Calculated properties

At the r2SCAN meta-GGA level, the (02-21) surface of DyNi3Al9 in R32 (no spin) shows a surface energy σ of 1.68 J/m^2.

At the r2SCAN meta-GGA level, a (101) slab of gugiaite (BeCa2Si2O7) (O-terminated, with Ca, 2 O, Si and BeO beneath) shows a surface energy σ of 1.13 J/m^2.

According to r2SCAN meta-GGA, a (110) slab of BaClF5 in P2_1/m has a surface energy σ of 0.25 J/m^2.

At the r2SCAN meta-GGA level, a (010) slab of Sn2Cr in Fddd (Sn-terminated, with Cr2Sn2 beneath) shows a surface energy σ of 0.68 J/m^2.